Simulation summary

* trigonal In2Ga4O9 (space group P-3c1), (0001) surface plane: the study of adsorption in HSE06 (starting from r²SCAN's structures) E_ads(H) from HSE06 0.34 eV